[r2SCAN+D3(BJ)] Sb4Te2S (R-3m, No. 166): cell volume V (hexagonal axes, Z = 3) = 637.1 Å³
[MACE-MPA-0 (machine-learned potential)] InAg2Cl3 (Immm, No. 71): unit cell volume = 318.9 Å³, number of formula units Z = 2, volume per atom = 26.57 Å³
[PET-MAD-S 1.6 (machine-learned potential)] B2 RuAl (Pm-3m): cell volume V = 26.48 Å³, number of formula units Z = 1
[r2SCAN+rVV10] Yb2La2Te5 (I4/mmm, No. 139): cell volume (Z = 2) = 637.6 Å³
[PET-OMat-S+D3(BJ) (machine-learned potential)] MgCaGe (P4/nmm, No. 129): volume of the unit cell = 137.2 Å³, number of formula units Z = 2
[r²SCAN] PbSe2 (Pnnm, No. 58): volume of the conventional unit cell = 192.0 Å³, number of atoms in the cell = 6
[GGA-PBE] NbTi2B6 (P6/mmm, No. 191): unit-cell volume = 79.11 Å³, number of atoms in the cell = 9
[r2SCAN+SOC] In3Rh3Nb3Li2Na (Imm2, No. 44): unit cell volume = 387.8 Å³, number of formula units Z = 2